DFT results

Sr4RhO6 (R-3c), (10-11) surface, ending in O over 2 Sr, from the bulk band edges; r²SCAN; CBM depth below vacuum: 2.50 eV
calcium cadmium phosphide CaCd2P2 (P-3m1, No. 164), (10-10) facet, a half-occupied layer of Ca termination above CdP, from the bulk band edges; r²SCAN; CBM depth below vacuum: 1.95 eV
LiAlCl4 (P21/c), (001) surface, ending in 2 Cl over Li, from the bulk band edges; r²SCAN; CBM depth below vacuum: 1.89 eV
Mg2GaSbN4 (Pmn21, No. 31), (010) facet, Mg2N2 termination above GaSbN2, from the bulk band edges; HSE; CBM depth below vacuum: 2.89 eV
BaCu2S2 (I4/mmm), (001) surface, ending in half a plane of Ba over S, from the bulk band edges; r²SCAN (remark: The ionisation energy lies outside the usual range, so it may be wrong); CBM depth below vacuum: 0.37 eV
tin iridium sulfide SnIrS (P21/c, No. 14), (010) facet, Sn termination above S, from the bulk band edges; r²SCAN; CBM depth below vacuum: 4.55 eV
GeTe (Pnma, No. 62), (101) facet, Ge termination above Ge, from the bulk band edges; HSE; CBM depth below vacuum: 4.06 eV; vs experiment: GeTe (R3m): surface electron affinity = 4.2 eV (2e+20 carriers per cm³, from Al-Al2O3-GeTe junction, tunnelling)
Ge3(PO4)F3 (R3), (11-20) surface, ending in GeF over O, from the bulk band edges; HSE; CBM depth below vacuum: 2.36 eV
InGa2As2Sb (Cm, No. 8), (010) facet, 8.4 Å thick; r²SCAN+D4; CBM depth below vacuum: 3.84 eV
CuH (P63mc), (10-10) surface, ending in CuH over CuH, from the bulk band edges; r²SCAN; CBM depth below vacuum: 3.83 eV
CaWON2 (Pmc21, No. 26), (010) facet, O termination above Ca, from the bulk band edges; HSE; CBM depth below vacuum: 3.12 eV
lithium strontium antimonide LiSrSb (Pnma, No. 62), (001) facet, Sr termination above Sb, from the bulk band edges; r²SCAN+rVV10; CBM depth below vacuum: 1.26 eV
potassium thallium oxide KTlO2 (R-3m, No. 166), (21-34) facet, KTlO2 termination above KTlO2, from the bulk band edges; HSE; CBM depth below vacuum: 3.19 eV
copper indium aluminum selenide Cu2InAlSe4 (I-42m, No. 121), (100) facet, 5.7 Å thick; GGA-PBEsol; CBM depth below vacuum: 4.00 eV
gamma-Ca2GeO4, (010) facet, a half-occupied layer of Ca termination above O, from the bulk band edges; HSE; CBM depth below vacuum: 1.22 eV
H2Cd2O3 (P-3m1, No. 164), ultrathin sheet, layer number N = 1; DFT-LDA; CBM depth below vacuum: 3.07 eV
half-Heusler HfIrSb (F-43m, No. 216), (100) facet, a half-occupied layer of Ir termination above HfSb, from the bulk band edges; HSE; CBM depth below vacuum: 2.91 eV
zinc manganese oxide Zn3Mn3O8 (C2/m, No. 12), (11-1) facet, Zn termination above 2 O, from the bulk band edges; HSE; CBM depth below vacuum: 3.40 eV
LaYGeSe (R3m, No. 160), (11-20) facet, 8.4 Å thick; HSE; CBM depth below vacuum: 3.42 eV
Ba5Se4S (Immm, No. 71), (001) facet, a half-occupied layer of BaS termination above BaSe, from the bulk band edges; HSE; CBM depth below vacuum: 1.81 eV
BaSrLaBiO6 (P-1), (001) surface, ending in O over BaSr, O and 2 O, from the bulk band edges; r²SCAN; CBM depth below vacuum: 1.84 eV
WMoS4 (P-6m2), (0001) surface, ending in S over Mo, from the bulk band edges; r²SCAN+rVV10; CBM depth below vacuum: 4.40 eV
Na2Mg2NiH6 (Pnma), (101) surface, ending in Na over NaH2, from the bulk band edges; HSE; CBM depth below vacuum: 0.75 eV
CoAsS (Pca21), (010) surface, 16.5 Å film; HSEsol; CBM depth below vacuum: 4.59 eV
Hf3Zr2S2Se8, sheet; EV93; CBM depth below vacuum: 4.56 eV
TcP3 (Pnma), (201) surface, ending in P over P, P and P, from the bulk band edges; r²SCAN; CBM depth below vacuum: 4.77 eV
intermetallic SrCaSn (F-43m, No. 216), (110) facet, 8.2 Å thick; HSEsol; CBM depth below vacuum: 3.11 eV
tetragonal LaOF, (101) facet, OF termination above La, from the bulk band edges; r²SCAN; CBM depth below vacuum: 0.92 eV
BaFeF4 (Cmc21), (110) surface, ending in F over Ba, from the bulk band edges; r²SCAN+U; CBM depth below vacuum: 0.38 eV
SbPS4 (C2221, No. 20), (110) facet, 5.4 Å thick; r²SCAN; CBM depth below vacuum: 3.59 eV
vanadium oxide V3O7 (C2/c, No. 15), (100) facet, O termination above O and VO, from the bulk band edges; HSE; CBM depth below vacuum: 5.39 eV
huntite-type HoAl3(BO3)4, (10-11) facet, O termination above O and B, from the bulk band edges; HSE (remark: 4f levels left out); CBM depth below vacuum: 1.17 eV